First-principles data

Q: What does r²SCAN give for YPtSb in F-43m?
A: The antimony 5p occupation number per atom is 3.6 and the band center ε_5p − E_VBM of occupied Sb states is -3.48 eV.